DFT results

r2SCAN+U predicts that CuAlO(AsO4) [No. 62] has a cell volume V (32 atoms) of 353.0 Å³.
DFT-HSE06 predicts that La3Zn3SbAs2O3 [No. 12] has a cell volume V of 978.2 Å³ and a number of formula units Z of 4.
DFT-r2SCAN gives RuAsP [No. 31] a cell volume V (6 atoms) of 94.14 Å³.
MACE-MPA-0 (machine-learned potential) gives L10 NiCu [No. 123] a cell volume V of 22.93 Å³ and a number of atoms in the cell of 2.
optB88-vdW gives β-Sn [No. 141] a cell volume V of 114.0 Å³, a number of atoms in the cell of 4 and a volume per atom of 28.49 Å³.
DFT-PBE predicts that Ti2MoN3 [No. 139] has a cell volume V of 117.5 Å³ and a number of formula units Z of 2.
r2SCAN+rVV10 predicts that Li5NS [No. 194] has a cell volume V of 156.7 Å³ and a number of atoms in the cell of 14.
SOGGA11 predicts that FeB2 [No. 191] (remark: doubtful: it relaxed to a cell whose proportions differ from the given one's by over 8%) has a cell volume V (Z = 1) of 24.75 Å³.
vdW-DF3-opt2 gives TiOBr [No. 59] a cell volume V (Z = 2) of 106.6 Å³.
r2SCAN+U predicts that zircon-type YVO4 has a cell volume V of 319.4 Å³ and a number of formula units Z of 4.
DFT-HSE06 gives beta1-Cu3Al [Fm-3m] a cell volume V (16 atoms) of 199.9 Å³.
DFT-HSE06 gives NbSi2C3 [No. 44] a cell volume V (12 atoms) of 137.4 Å³.
DFT-PBEsol predicts that Zr2HfN [No. 71] has a cell volume V of 140.9 Å³ and a number of atoms in the cell of 8.
HSEsol predicts that LN-type ZnSnO3 has a cell volume V (hexagonal axes, Z = 6) of 328.5 Å³.
DFT-r2SCAN gives Li10SiP2Se12 [No. 105] a cell volume V (Z = 2) of 1125 Å³.
DFT-r2SCAN predicts that Cs3Bi [No. 225] has a cell volume V of 828.8 Å³ and a number of formula units Z of 4.
DFT-PBE predicts that Bi4Si3O12 [P-43m] has a cell volume V (19 atoms) of 539.8 Å³.
DFT-r2SCAN predicts that TiTaC2 [R-3m] has a cell volume V (hexagonal axes) of 127.8 Å³, a number of atoms in the cell of 12 and a volume per atom of 10.65 Å³.
MS-PBEl gives W2GaC [No. 194] a cell volume V of 105.6 Å³ and a number of formula units Z of 2.
B3LYP predicts that δ-TiH2 [Fm-3m] has a cell volume V (Z = 4) of 86.52 Å³ and a volume per atom of 7.210 Å³.
DFT (LDA) predicts that GeSi8C [No. 44] has a cell volume V (20 atoms) of 350.6 Å³ and a volume per atom of 17.53 Å³.
DFT-PBEsol gives Ge3Si3N8 [No. 159] a cell volume V of 318.8 Å³ and a number of atoms in the cell of 28.
HSE03 gives La2Cd4Zn2GaSn [C222] a cell volume V of 482.0 Å³, a number of atoms in the cell of 20 and a volume per atom of 24.10 Å³.
MACE-MPA-0 (machine-learned potential) predicts that CuZnO2 [No. 123] has a cell volume V (Z = 1) of 39.48 Å³.